Computed values

tetragonal RbCaCl3 [I4/mcm]; r2SCAN+rVV10 shifted to the HSE06 gap; refractive index at long wavelengths: 1.63; electronic permittivity: 2.67; refractive index at 589 nm: 1.65; birefringence at long wavelengths: 0.006; birefringence at 589 nm: 0.006; Abbe number: 47
La2AtBr5 [Pm]; r2SCAN+rVV10 shifted to the HSE06 gap; refractive index at long wavelengths: 2.11; electronic permittivity: 4.47; refractive index at 589 nm: 2.19; birefringence at long wavelengths: 0.067; birefringence at 589 nm: 0.079; Abbe number: 20
monoclinic Rb2KNpO4 [C2/m]; r2SCAN shifted to the HSE06 gap; refractive index at long wavelengths: 1.81; electronic permittivity: 3.29; refractive index at 589 nm: 1.86; birefringence at long wavelengths: 0.174; birefringence at 589 nm: 0.232; Abbe number: 22